Simulation summary

Y<sub>3</sub>ScGe<sub>4</sub> (#8) by r2SCAN+SOC → unit cell volume 349.9 Å³, number of formula units Z 2
InGa3AlAs5 (Cm) by PET-OMAD-S (machine-learned potential) → unit cell volume 475.8 Å³, number of formula units Z 2
IrNiSi<sub>2</sub> (#25) by GGA-PBE → unit cell volume (4 atoms) 51.17 Å³
La<sub>2</sub>AuAl<sub>7</sub> (#115) by OFR2 → unit cell volume (10 atoms) 205.4 Å³
SrAg<sub>2</sub>Ge<sub>2</sub> (#139) by r²SCAN → unit cell volume 215.0 Å³, number of formula units Z 2
LiPtGaAl (F-43m) by GGA-PBEsol → unit cell volume 221.3 Å³, number of formula units Z 4
VMo<sub>4</sub>S<sub>4</sub>Se<sub>6</sub> (#156) by rev-vdW-DF2 → unit cell volume (Z = 1) 286.4 Å³
TlGa(SO4)2 (P321) by r2SCAN+U → unit cell volume 174.5 Å³, number of formula units Z 1
VGe (#198) by PET-MAD-S 1.6 (machine-learned potential) → unit cell volume 113.4 Å³, number of atoms in the cell 8
Ru<sub>2</sub>PtAl<sub>3</sub> (#123) by PET-OMat-S (machine-learned potential) → unit cell volume (6 atoms) 83.08 Å³
CsMoSeO<sub>6</sub> (#149) by MACE-MPA-0 (machine-learned potential) → unit cell volume 161.6 Å³, number of formula units Z 1
AgPtAu<sub>6</sub> (#139) by GGA-PBEsol → unit cell volume 270.1 Å³, number of formula units Z 2
GaAlPSb (Cm) by GGA-PBEsol → unit cell volume 387.7 Å³, number of formula units Z 4
YPd<sub>2</sub>O<sub>4</sub> (#88) by r²SCAN → unit cell volume 330.4 Å³, number of formula units Z 4
Gd<sub>4</sub>Mo<sub>4</sub>O<sub>11</sub> (#55) by r2SCAN+U → unit cell volume 1031 Å³, number of formula units Z 4
Ag<sub>2</sub>HgGeSTe<sub>3</sub> (#8) by r²SCAN → unit cell volume (16 atoms) 476.7 Å³
Na<sub>11</sub>Bi<sub>4</sub> (#221) by r²SCAN → unit cell volume (Z = 1) 436.5 Å³, volume per atom 29.10 Å³
Hf<sub>2</sub>Mo (#12) by r²SCAN → unit cell volume (12 atoms) 235.8 Å³
CaYAgS<sub>3</sub> (#12) by HSE → unit cell volume 530.8 Å³, number of formula units Z 4
BaNiRhGe<sub>2</sub> (#119) by r²SCAN → unit cell volume 209.4 Å³, number of atoms in the cell 10, volume per atom 20.94 Å³
CaMn<sub>23</sub>F<sub>48</sub> (#1) by r2SCAN+U → unit cell volume (72 atoms) 936.7 Å³, volume per atom 13.01 Å³
rhombohedral GeTe by r2SCAN+rVV10 → unit cell volume (hexagonal axes, Z = 3) 163.5 Å³
Zr<sub>12</sub>Al<sub>5</sub>InN<sub>6</sub> (#189) by r²SCAN → unit cell volume 397.9 Å³, number of formula units Z 1
SnSeTe (#156) by optB88-vdW → unit cell volume (Z = 1) 87.97 Å³